CdAgLi2 (F-43m) | SevenNet-0 (machine-learned potential) | volume of the conventional unit cell 288.7 Å³ | number of formula units Z 4 | volume per atom 18.04 Å³
Al3GaPN2As (Pm) | DFT (r2SCAN) | volume of the unit cell (8 atoms) 122.9 Å³
Nb2LiNaO6 (R3) | r2SCAN+D3(BJ)-ATM | conventional cell volume (hexagonal axes) 354.4 Å³ | number of formula units Z 3
C4H8F4O2Te (C2/c) | r2SCAN+rVV10 | unit cell volume 711.4 Å³ | number of formula units Z 4